RPBE predicts that the (011) face of LaNi₂Zn₃ (space group Amm2, orthorhombic) has an adsorption energy of N by RPBE of -1.14 eV.